First-principles data

With r2SCAN+rVV10, we obtain for CoAgAs (space group P2_1/c) a unit-cell volume (72 atoms) of 1050 Å³ and a volume per atom of 14.59 Å³.
With r2SCAN+rVV10, we obtain for NdSBr (space group P2_1/c) a cell volume V of 336.4 Å³ and a number of formula units Z of 4.
Calculations on Ga3P2As (space group P3m1) with GGA-PBE yield a volume of the conventional unit cell (6 atoms) of 131.5 Å³.
With r2SCAN+U, we obtain for La2ZnMoO6 (space group P-1) a unit cell volume (Z = 1) of 128.4 Å³.
Calculations on Ti3InN (space group C2/m) with PET-OMAD-S (machine-learned potential) yield a volume of the unit cell of 293.9 Å³ and a number of formula units Z of 4.
With GGA-PBEsol, we obtain for LuYO3 (space group P3m1) a volume of the conventional unit cell (Z = 1) of 64.72 Å³.
With r²SCAN, we obtain for MgZnO2 (space group R-3m) a unit cell volume (hexagonal axes) of 114.0 Å³, a number of formula units Z of 3 and a volume per atom of 9.504 Å³.
With r²SCAN, we obtain for ZnAl2 (space group P-3m1) a unit cell volume (Z = 1) of 46.56 Å³.
Calculations on HfTiTaN3 (space group P3m1) with PET-OMAD-S (machine-learned potential) yield a unit cell volume of 62.34 Å³ and a number of atoms in the cell of 6.
Calculations on Mg2PdNi (space group P4/mmm) with rMS-RPBEl yield a cell volume V (Z = 1) of 60.44 Å³.
With SCAN, we obtain for Hf2Au (space group I4/mmm) a unit-cell volume (6 atoms) of 118.0 Å³ and a volume per atom of 19.67 Å³.
With CHGNet 0.3.0 (machine-learned potential), we obtain for Hf2TiVO8 (space group P2) a volume of the unit cell of 154.6 Å³ and a number of formula units Z of 1.
Calculations on Ba3Nb2O7(O2) (space group P1) with r²SCAN yield a conventional cell volume (14 atoms) of 226.8 Å³ and a volume per atom of 16.20 Å³.
Calculations on VSi (space group Cmmm) with PET-OMat-S (machine-learned potential) yield a volume of the conventional unit cell (Z = 2) of 51.90 Å³.
Calculations on PbSn3O4 (space group Pmm2) with revPBE+D3(BJ) yield a volume of the unit cell of 146.4 Å³ and a number of formula units Z of 1.
Calculations on BaSrZr2O6 (space group Amm2) with LDA yield a cell volume V (20 atoms) of 280.6 Å³ and a volume per atom of 14.03 Å³.